Computed values

- CuSbTeSe (space group R3m): PBEsol E<sub>form</sub> -0.1 eV per atom
- PdZr<sub>3</sub>Si<sub>3</sub> (space group C2/m): PET-OMAD-S (machine-learned potential) volume 17 A^3/atom
- IrZrHf<sub>2</sub>N (space group Cmcm): r2SCAN principal component of the electric field gradient at the zirconium site 5.73 ×10²¹ V/m², electric field gradient asymmetry η at the zirconium nucleus 0.10
- Pt<sub>2</sub>RbSe<sub>3</sub> (space group R-3m): HSE06 + SOC intrinsic Seebeck coefficient at 900 K -610 μV K⁻¹
- half-Heusler TiFeTe: r2SCAN (remark: signs depend on the cell's orientation) piezo constant e14 1.81 C/m²
- triuranium octaoxide (space group P-31m): OFR2 magnetic moment per atom 0.2 μB per atom
- SrMgGa (space group C2/m): r2SCAN theoretical band gap 0.0 eV
- antiperovskite ZnCo<sub>3</sub>C (1 1 1) surface, Co<sub>3</sub>Zn termination above C: r2SCAN WF 4.8 eV
- CoCu<sub>2</sub>SiS<sub>4</sub> (space group I-42m): r2SCAN K/G 2.31, speed of sound (longitudinal) 5.87 km/s, transverse wave speed c<sub>T</sub> 3.08 km/s, average sound speed v<sub>avg</sub> 3.44 km/s, Debye temperature (Θ<sub>D</sub>) 394 K, minimum lattice thermal conductivity 0.99 W/(m K)
- ZnMg<sub>2</sub>N<sub>2</sub> (space group I4/mmm): LDA theoretical band gap 0.3 eV
- Cs<sub>2</sub>GeCl<sub>4</sub>Br<sub>2</sub> (space group I4/mmm): HSE06 theoretical band gap 3.0 eV
- Al<sub>2</sub>PbCl<sub>8</sub> (space group C2/c): r2SCAN+rVV10 Pb 6s orbital occupancy per atom 2.0, Pb 6s-band center vs. VBM (occupied states) -5.86 eV, Pb 6p orbital occupancy per atom 1.1, Al 3p orbital occupancy per atom 1.5, Cl 3p orbital occupancy per atom 5.4, Cl 3p-band center vs. VBM (occupied states) -1.60 eV
- GaCdSbSe (space group R3m): r2SCAN+rVV10 m<sub>e</sub>* in the ab plane 0.070 m0, m<sub>e</sub>* along c 0.073 m0
- ilmenite-type LiNbO3 (space group R-3), +1% biaxial strain in the (0001) plane: HSE06+BSE lowest direct exciton binding energy 1.010 eV, energy of the first bright exciton 4.479 eV, BSE refractive index at 589 nm 2.217 [observed: unstrained LiNbO3 (trigonal, R3c): refractive index 2.286 (at 633 nm)]
- cesium tellurite (space group P321): r2SCAN+rVV10 (remark: has imaginary modes) largest imaginary phonon frequency -14 cm^-1, maximum phonon wavenumber 769 cm^-1, maximum longitudinal phonon frequency at the Gamma point 768 cm^-1
- Al<sub>3</sub>Ni<sub>5</sub> (space group Cmmm), temperature: 300 K: r2SCAN 50% thermal conductivity accumulation frequency 101 cm^-1, 90% thermal conductivity accumulation frequency 178 cm^-1
- chalcopyrite BeGeN<sub>2</sub>: PBEsol lowest q = 0 optical phonon frequency ν<sub>opt</sub> (minus sign if imaginary) 256.4 cm^-1, mean high-frequency relative permittivity 5.289, polarization-averaged long-wavelength refractive index 2.300, birefringence (n<sub>e</sub> − n<sub>o</sub>) 0.017
- Cs<sub>2</sub>SbOF<sub>5</sub> (space group I4mm): PBEsol lowest q = 0 optical phonon frequency ν<sub>opt</sub> (minus sign if imaginary) 27.93 cm^-1, mean high-frequency relative permittivity 2.225, polarization-averaged long-wavelength refractive index 1.492, birefringence (n<sub>e</sub> − n<sub>o</sub>) 0.013
- Al<sub>2</sub>O<sub>3</sub> with a crystalline OsPt overlayer, interfacial oxygen 2 nm⁻²: r2SCAN with HSE06 band edges (remark: a learned potential made the glass; doubtful) p-type Schottky barrier 3.16 eV
- Al<sub>0.8</sub>Sr<sub>0.2</sub>O<sub>1.02</sub>N<sub>0.25</sub>/InP heterojunction: r2SCAN with hybrid band edges (remark: a learned potential made the glass; this method failed its lab check) E<sub>c</sub>(Al<sub>0.8</sub>Sr<sub>0.2</sub>O<sub>1.02</sub>N<sub>0.25</sub>) - E<sub>c</sub>(InP) 2.385 eV, E<sub>v</sub>(InP) - E<sub>v</sub>(Al<sub>0.8</sub>Sr<sub>0.2</sub>O<sub>1.02</sub>N<sub>0.25</sub>) 1.777 eV
- IrCoCuO<sub>6</sub> (space group P31c): HSE06 theoretical minimum direct band gap 1.31 eV
- In<sub>2</sub>NbHf<sub>5</sub> (space group I4/mmm): r2SCAN Hf 5d PDOS at E<sub>F</sub> (states/eV/Hf atom) 0.73, Nb 4d PDOS at E<sub>F</sub> (states/eV/Nb atom) 0.71, In 5s PDOS at E<sub>F</sub> (states/eV/In atom) 0.048, In 5p PDOS at E<sub>F</sub> (states/eV/In atom) 0.31
- ScZr12Al3 (space group P4/mmm): r2SCAN principal component of the electric field gradient at the scandium site -0.92 ×10²¹ V/m², electric field gradient asymmetry η at the scandium nucleus 0.00, magnitude of C<sub>Q</sub>(Sc) 4.91 MHz, highest-frequency Sc NQR line 1.05 MHz
- Bi<sub>2</sub>Sr<sub>2</sub>S<sub>5</sub> (space group P-3m1): r2SCAN+rVV10 Bi 6s orbital occupancy per atom 2.0, Bi 6s-band center vs. VBM (occupied states) -10.02 eV, Bi 6p orbital occupancy per atom 2.2, S 3p orbital occupancy per atom 5.0, S 3p-band center vs. VBM (occupied states) -2.12 eV
- FeKB<sub>4</sub>O<sub>6</sub>F<sub>3</sub> (space group P2<sub>1</sub>/c): r2SCAN+U E above hull 0.0 meV atom⁻¹, ρ 3.15 g/cm3
- Y2PtGa8 (space group P4/mmm): r2SCAN Ga 4p orbital occupancy per atom 1.9, centre of gravity of the occupied Ga 4p states with respect to the Fermi energy -3.65 eV
- Al<sub>3</sub>In<sub>3</sub>P<sub>4</sub>As<sub>2</sub> (space group P3m1), (0001) in-plane biaxial strain of +3%, no out-of-plane cell relaxation: PBEsol m<sub>h</sub>* (harmonic average over directions) 0.194 m0, energy relative to the unstrained structure 20.88 meV atom⁻¹, mean biaxial stress (tension positive) 4.572 GPa
- PaTl<sub>5</sub>S<sub>5</sub> (space group C2/m): HSE06 theoretical band gap 1.9 eV
- Mg6Zn2In (space group Immm): r2SCAN unscreened free-electron (Drude) plasma energy 5.65 eV, minimum unscreened plasma energy over polarizations 5.40 eV, energy of the lowest-lying plasmon 11.44 eV, −ε′/ε″ (633 nm) 1.6, solar absorptance α<sub>s</sub> (opaque) 17 %, daylight transmission at 10 nm thickness 17 %
- Hf<sub>2</sub>AsTe<sub>2</sub> (space group R-3m): r2SCAN modulus of rigidity 21 GPa, Young's modulus of elasticity 51 GPa
- Al<sub>4</sub>Ag<sub>4</sub>Y<sub>3</sub> (space group Immm): r2SCAN elastic stiffness constant C<sub>11</sub> 90.3 GPa, elastic stiffness constant C<sub>12</sub> 57.4 GPa, elastic stiffness constant C<sub>13</sub> 65.4 GPa, elastic stiffness constant C<sub>22</sub> 164 GPa, elastic stiffness constant C<sub>23</sub> 49.5 GPa, elastic stiffness constant C<sub>33</sub> 161 GPa
- Al<sub>2</sub>Pt<sub>5</sub>Si (space group Pbam): r2SCAN R at λ = 450 nm 48 %, R at λ = 550 nm 51 %, R at λ = 633 nm 52 %, R at λ = 650 nm 54 %